Computed values

compound	space group	case	functional	remark	result
P-6m2 TaN(10-10) on Fm-3m ScSe(100)	-	-	r2SCAN+rVV10	-	work of separation 1.69 J/m²; shortest distance across 2.08 Å; contact potential 2.48 eV
amorphous ZrSiO4	-	V on Zr's site, mean over sites	HSE06 hybrid DFT	this method failed its lab check; a learned potential made the glass	transition level above valence band (+1/0) 1.87 eV; transition level below conduction band (+1/0) 3.70 eV; transition level above valence band (0/-1) 3.14 eV; transition level below conduction band (0/-1) 2.43 eV; transition level above valence band (-1/-2) 4.97 eV; transition level below conduction band (-1/-2) 0.60 eV
Rb3Np3SnS8	#166	-	r2SCAN+rVV10	-	nearest neighbours (Sn–S) 2.72 Å; nearest neighbours (Np–S) 2.78 Å; nearest neighbours (Rb–S) 3.31 Å
LiMgTi3VN6	#5	-	r2SCAN meta-GGA	-	density 4.61 g/cm³; energy above competing phases 25 meV/atom; cohesive energy 5.76 eV/atom; states at Fermi level 0.18 per eV per atom
MnSnGeO5	#15	-	r2SCAN+U	-	electrons per atom (filled shells, Ge 4s) 0.5; band centre from the valence band top (filled shells, Ge 4s) -7.75 eV; electrons per atom (filled shells, Ge 4p) 1.0; band centre from the valence band top (filled shells, Ge 4p) -4.73 eV; electrons per atom (filled shells, O 2p) 5.1; band centre from the valence band top (filled shells, O 2p) -3.04 eV
crystalline TaZrC2 on a-HfO2, with 2 interfacial O atoms per nm²	-	-	r2SCAN meta-GGA	a learned potential made the glass	work function of the parted electrode 5.316 eV; unrelaxed work of separation 3.125 J/m²
AuAl2(111)/monolayer α-In2Se3 (octahedral In down) contact	-	-	r2SCAN+rVV10	the sheet didn't stay whole	unrelaxed work of separation 1.58 J/m²; spacing 2.38 Å; work function of the contact 4.51 eV; change of vacuum level on adding the sheet -0.657 eV
Mg5Zn3	P63/mcm	-	r2SCAN meta-GGA	-	density 3.44 g/cm³
InS	#12	-	r2SCAN+rVV10	-	hole mass (at 18° from c) 0.27 m_e; hole mass (along b) 0.39 m_e; hole mass (at 18° from the normal to the bc plane) 0.91 m_e
HfFeBC	#129	+4.5% biaxial strain in the (001) plane	HSE06 hybrid DFT	not the ground state	magnetic moment 0.5 μB per atom
MgGa2Se4	#111	-	r2SCAN+rVV10	-	nearest neighbours (Ga–Se) 2.43 Å; nearest neighbours (Mg–Se) 2.55 Å
Na2RuO3	#12	-	r2SCAN meta-GGA	-	distance to the next valence band of its spin 0.12 eV
Ta8Al	#139	-1% biaxial strain in the (001) plane	PET-OMAD-S (machine-learned potential)	-	volume 17 Å³ per atom
Zr2Te	#62	(101) surface, Zr termination above Zr and 2 Te	r2SCAN meta-GGA	-	tensile surface stress averaged over directions 0.6 N/m
AgNi(SO4)2	#2	-	r2SCAN+U	-	largest spin moment within a sphere 1.72 μB
Mg2Ga2SeS4	P-3m1	Si on Ga's site, in the growth that favours it most	r2SCAN+rVV10 with HSE06 band edges	further charges may be stable	formation energy with Fermi level at valence band top (charge +1) 0.61 eV; formation energy with Fermi level at valence band top (charge -1) 3.04 eV